Simulation summary

r²SCAN+rVV10 gives amorphous B45N40H10C5 at 2.497 g/cm³ (remark: a learned potential made the glass) a harmonic heat capacity (100 K) of 0.145 J/(g K), a harmonic heat capacity (150 K) of 0.316 J/(g K), a harmonic heat capacity (200 K) of 0.507 J/(g K), a harmonic heat capacity (250 K) of 0.698 J/(g K), a harmonic heat capacity (300 K) of 0.878 J/(g K) and a harmonic heat capacity (400 K) of 1.18 J/(g K).